{"compound": "Y2OSe2", "space_group": "Pnma", "method": "r²SCAN shifted to the HSE06 gap", "calculated absorption onset energy minus bandgap [eV]": 0.43, "absorption threshold for vertical transitions at α = 10 μm⁻¹ [eV]": 3.41, "coefficient of direct absorption for 589 nm light [per μm]": 0.00, "photovoltaic efficiency limit of a 0.5 μm film from direct optical transitions [%]": 3.3}
{"compound": "wurtz-stannite AgCd2GaSe4", "method": "r²SCAN+rVV10 shifted to the HSE06 gap", "calculated absorption onset energy minus bandgap [eV]": 0.10, "absorption threshold for vertical transitions at α = 10 μm⁻¹ [eV]": 3.06, "coefficient of direct absorption for 589 nm light [per μm]": 5.1, "photovoltaic efficiency limit of a 0.5 μm film from direct optical transitions [%]": 28.4}
{"compound": "thallium scandium protactinium sulfide (Tl2Sc2PaS6)", "space_group": "C2/m", "method": "r²SCAN+rVV10 shifted to the HSE06 gap", "calculated absorption onset energy minus bandgap [eV]": 0.02, "absorption threshold for vertical transitions at α = 10 μm⁻¹ [eV]": 1.81, "coefficient of direct absorption for 589 nm light [per μm]": 2.2, "photovoltaic efficiency limit of a 0.5 μm film from direct optical transitions [%]": 26.2}
{"compound": "CsLiMgPo2", "space_group": "I-4m2", "method": "r²SCAN+rVV10 shifted to the HSE06 gap", "calculated absorption onset energy minus bandgap [eV]": 0.08, "absorption threshold for vertical transitions at α = 10 μm⁻¹ [eV]": 3.35, "coefficient of direct absorption for 589 nm light [per μm]": 0.00, "photovoltaic efficiency limit of a 0.5 μm film from direct optical transitions [%]": 14.5}
{"compound": "rubidium osmium oxide (Rb4OsO4)", "space_group": "C2/m", "method": "r²SCAN shifted to the HSE06 gap", "calculated absorption onset energy minus bandgap [eV]": 0.09, "absorption threshold for vertical transitions at α = 10 μm⁻¹ [eV]": 4.44, "coefficient of direct absorption for 589 nm light [per μm]": 0.00, "photovoltaic efficiency limit of a 0.5 μm film from direct optical transitions [%]": 6.1}
{"compound": "cesium mercury manganese bromide (CsHg2MnBr8)", "space_group": "P-1", "method": "r²SCAN+U+rVV10 shifted to the HSE06 gap", "calculated absorption onset energy minus bandgap [eV]": 0.32, "absorption threshold for vertical transitions at α = 10 μm⁻¹ [eV]": 1.86, "coefficient of direct absorption for 589 nm light [per μm]": 11, "photovoltaic efficiency limit of a 0.5 μm film from direct optical transitions [%]": 24.0}
{"compound": "AlTeS3", "space_group": "P21/c", "method": "r²SCAN+rVV10 shifted to the HSE06 gap", "calculated absorption onset energy minus bandgap [eV]": 0.02, "absorption threshold for vertical transitions at α = 10 μm⁻¹ [eV]": 0.78, "photovoltaic efficiency limit of a 0.5 μm film from direct optical transitions [%]": 24.6}
{"compound": "bismuth cadmium gallium oxide (BiCd3GaO6)", "space_group": "R3m", "method": "r²SCAN shifted to the HSE06 gap", "calculated absorption onset energy minus bandgap [eV]": 1.27, "absorption threshold for vertical transitions at α = 10 μm⁻¹ [eV]": 3.05, "coefficient of direct absorption for 589 nm light [per μm]": 0.00, "photovoltaic efficiency limit of a 0.5 μm film from direct optical transitions [%]": 5.3}
{"compound": "CeRh2O5", "space_group": "Pnma", "method": "r²SCAN shifted to the HSE06 gap", "calculated absorption onset energy minus bandgap [eV]": 0.04, "absorption threshold for vertical transitions at α = 10 μm⁻¹ [eV]": 2.11, "coefficient of direct absorption for 589 nm light [per μm]": 9.9, "photovoltaic efficiency limit of a 0.5 μm film from direct optical transitions [%]": 22.5}
{"compound": "Cs2PtTeSe", "space_group": "Imm2", "method": "r²SCAN+rVV10 shifted to the HSE06 gap", "calculated absorption onset energy minus bandgap [eV]": 0.66, "absorption threshold for vertical transitions at α = 10 μm⁻¹ [eV]": 2.97, "coefficient of direct absorption for 589 nm light [per μm]": 0.00, "photovoltaic efficiency limit of a 0.5 μm film from direct optical transitions [%]": 8.7}
{"compound": "LiNbO3-type lead nickelate", "method": "r²SCAN+U shifted to the HSE06 gap", "calculated absorption onset energy minus bandgap [eV]": 0.31, "absorption threshold for vertical transitions at α = 10 μm⁻¹ [eV]": 2.46, "coefficient of direct absorption for 589 nm light [per μm]": 6.4, "photovoltaic efficiency limit of a 0.5 μm film from direct optical transitions [%]": 23.0}
{"compound": "thallium copper selenide (TlCu3Se2)", "space_group": "C2/m", "method": "r²SCAN shifted to the HSE06 gap", "calculated absorption onset energy minus bandgap [eV]": 0.33, "absorption threshold for vertical transitions at α = 10 μm⁻¹ [eV]": 1.55, "coefficient of direct absorption for 589 nm light [per μm]": 21, "photovoltaic efficiency limit of a 0.5 μm film from direct optical transitions [%]": 20.0}
{"compound": "vanadium(IV) sulfate", "space_group": "P1", "method": "r²SCAN+U shifted to the HSE06 gap", "calculated absorption onset energy minus bandgap [eV]": 0.02, "absorption threshold for vertical transitions at α = 10 μm⁻¹ [eV]": 3.25, "coefficient of direct absorption for 589 nm light [per μm]": 0.00, "photovoltaic efficiency limit of a 0.5 μm film from direct optical transitions [%]": 13.5}
{"compound": "Ra2H2Te", "space_group": "I4/mmm", "method": "r²SCAN shifted to the HSE06 gap + SOC", "calculated absorption onset energy minus bandgap [eV]": 0.20, "absorption threshold for vertical transitions at α = 10 μm⁻¹ [eV]": 3.51, "coefficient of direct absorption for 589 nm light [per μm]": 0.00, "photovoltaic efficiency limit of a 0.5 μm film from direct optical transitions [%]": 11.1}
{"compound": "Tl2VSe2F", "space_group": "P21/m", "method": "r²SCAN shifted to the HSE06 gap", "calculated absorption onset energy minus bandgap [eV]": 0.11, "absorption threshold for vertical transitions at α = 10 μm⁻¹ [eV]": 1.62, "coefficient of direct absorption for 589 nm light [per μm]": 33, "photovoltaic efficiency limit of a 0.5 μm film from direct optical transitions [%]": 29.9}
{"compound": "ordered K2AuSb0.5As0.5", "space_group": "Amm2", "method": "r²SCAN+rVV10 shifted to the HSE06 gap", "calculated absorption onset energy minus bandgap [eV]": 0.43, "absorption threshold for vertical transitions at α = 10 μm⁻¹ [eV]": 2.40, "coefficient of direct absorption for 589 nm light [per μm]": 1.6, "photovoltaic efficiency limit of a 0.5 μm film from direct optical transitions [%]": 20.3}
{"compound": "K2VP2S7", "space_group": "C2/m", "method": "r²SCAN+rVV10 shifted to the HSE06 gap", "calculated absorption onset energy minus bandgap [eV]": 0.01, "absorption threshold for vertical transitions at α = 10 μm⁻¹ [eV]": 3.91, "coefficient of direct absorption for 589 nm light [per μm]": 0.00, "photovoltaic efficiency limit of a 0.5 μm film from direct optical transitions [%]": 16.3}
{"compound": "Ag2Ni2TeO6", "space_group": "C2/m", "method": "r²SCAN+U shifted to the HSE06 gap", "calculated absorption onset energy minus bandgap [eV]": 1.02, "absorption threshold for vertical transitions at α = 10 μm⁻¹ [eV]": 4.18, "coefficient of direct absorption for 589 nm light [per μm]": 0.00, "photovoltaic efficiency limit of a 0.5 μm film from direct optical transitions [%]": 4.8}
{"compound": "strontium actinium protactinium phosphide (Sr2AcPaP4)", "space_group": "P2/m", "method": "r²SCAN+rVV10 shifted to the HSE06 gap", "calculated absorption onset energy minus bandgap [eV]": 0.33, "absorption threshold for vertical transitions at α = 10 μm⁻¹ [eV]": 1.55, "coefficient of direct absorption for 589 nm light [per μm]": 32, "photovoltaic efficiency limit of a 0.5 μm film from direct optical transitions [%]": 19.2}
{"compound": "Cu2HfTe3", "space_group": "C2/m", "method": "r²SCAN shifted to the HSE06 gap", "calculated absorption onset energy minus bandgap [eV]": 0.24, "absorption threshold for vertical transitions at α = 10 μm⁻¹ [eV]": 1.61, "coefficient of direct absorption for 589 nm light [per μm]": 23, "photovoltaic efficiency limit of a 0.5 μm film from direct optical transitions [%]": 14.0}
{"compound": "ordered Cs1.5K0.5NaAs", "space_group": "P3m1", "method": "r²SCAN+rVV10 shifted to the HSE06 gap", "calculated absorption onset energy minus bandgap [eV]": 0.30, "absorption threshold for vertical transitions at α = 10 μm⁻¹ [eV]": 1.86, "coefficient of direct absorption for 589 nm light [per μm]": 29, "photovoltaic efficiency limit of a 0.5 μm film from direct optical transitions [%]": 22.0}
{"compound": "BaYAgSe2S", "space_group": "Cmcm", "method": "r²SCAN+rVV10 shifted to the HSE06 gap", "calculated absorption onset energy minus bandgap [eV]": 0.55, "absorption threshold for vertical transitions at α = 10 μm⁻¹ [eV]": 3.67, "coefficient of direct absorption for 589 nm light [per μm]": 0.00, "photovoltaic efficiency limit of a 0.5 μm film from direct optical transitions [%]": 6.3}
{"compound": "LaCeTi2O6", "space_group": "Pmn21", "method": "r²SCAN+U shifted to the HSE06 gap", "calculated absorption onset energy minus bandgap [eV]": 0.47, "absorption threshold for vertical transitions at α = 10 μm⁻¹ [eV]": 2.25, "photovoltaic efficiency limit of a 0.5 μm film from direct optical transitions [%]": 16.3}
{"compound": "thallium silver neptunium bromide (TlAgNpBr6)", "space_group": "P-31c", "method": "r²SCAN+rVV10 shifted to the HSE06 gap", "calculated absorption onset energy minus bandgap [eV]": 0.11, "absorption threshold for vertical transitions at α = 10 μm⁻¹ [eV]": 4.01, "coefficient of direct absorption for 589 nm light [per μm]": 0.67, "photovoltaic efficiency limit of a 0.5 μm film from direct optical transitions [%]": 18.8}
{"compound": "BaGeSe3", "space_group": "C2/m", "method": "r²SCAN+rVV10 shifted to the HSE06 gap", "calculated absorption onset energy minus bandgap [eV]": 0.32, "absorption threshold for vertical transitions at α = 10 μm⁻¹ [eV]": 2.82, "coefficient of direct absorption for 589 nm light [per μm]": 0.00, "photovoltaic efficiency limit of a 0.5 μm film from direct optical transitions [%]": 11.9}
{"compound": "cesium rubidium aluminum antimonide (Cs2RbAlSb2)", "space_group": "Ibam", "method": "r²SCAN+rVV10 shifted to the HSE06 gap", "calculated absorption onset energy minus bandgap [eV]": 0.37, "absorption threshold for vertical transitions at α = 10 μm⁻¹ [eV]": 2.06, "coefficient of direct absorption for 589 nm light [per μm]": 10, "photovoltaic efficiency limit of a 0.5 μm film from direct optical transitions [%]": 21.0}
{"compound": "BaFe2OS2", "space_group": "Pmmn", "method": "r²SCAN shifted to the HSE06 gap", "calculated absorption onset energy minus bandgap [eV]": 0.02, "absorption threshold for vertical transitions at α = 10 μm⁻¹ [eV]": 2.55, "coefficient of direct absorption for 589 nm light [per μm]": 0.00, "photovoltaic efficiency limit of a 0.5 μm film from direct optical transitions [%]": 12.3}
{"compound": "cesium titanium tungsten oxide (CsTiW2O8)", "space_group": "C2/m", "method": "r²SCAN+U shifted to the HSE06 gap", "calculated absorption onset energy minus bandgap [eV]": 0.39, "absorption threshold for vertical transitions at α = 10 μm⁻¹ [eV]": 3.28, "coefficient of direct absorption for 589 nm light [per μm]": 0.00, "photovoltaic efficiency limit of a 0.5 μm film from direct optical transitions [%]": 10.1}
{"compound": "ordered AgI0.25Br0.25Cl0.5", "space_group": "I-4", "method": "r²SCAN+rVV10 shifted to the HSE06 gap", "calculated absorption onset energy minus bandgap [eV]": 0.03, "absorption threshold for vertical transitions at α = 10 μm⁻¹ [eV]": 4.38, "coefficient of direct absorption for 589 nm light [per μm]": 0.00, "photovoltaic efficiency limit of a 0.5 μm film from direct optical transitions [%]": 11.8}
{"compound": "KPtPaS3", "space_group": "Cmcm", "method": "r²SCAN shifted to the HSE06 gap", "calculated absorption onset energy minus bandgap [eV]": 0.20, "absorption threshold for vertical transitions at α = 10 μm⁻¹ [eV]": 2.11, "photovoltaic efficiency limit of a 0.5 μm film from direct optical transitions [%]": 25.7}
{"compound": "MnFeGaO4", "space_group": "Imma", "method": "r²SCAN+U shifted to the HSE06 gap", "calculated absorption onset energy minus bandgap [eV]": 0.22, "absorption threshold for vertical transitions at α = 10 μm⁻¹ [eV]": 3.01, "coefficient of direct absorption for 589 nm light [per μm]": 0.00, "photovoltaic efficiency limit of a 0.5 μm film from direct optical transitions [%]": 13.0}
{"compound": "Rb2N2Te", "space_group": "C2/c", "method": "r²SCAN+rVV10 shifted to the HSE06 gap", "calculated absorption onset energy minus bandgap [eV]": 0.15, "absorption threshold for vertical transitions at α = 10 μm⁻¹ [eV]": 2.81, "coefficient of direct absorption for 589 nm light [per μm]": 0.00, "photovoltaic efficiency limit of a 0.5 μm film from direct optical transitions [%]": 7.0}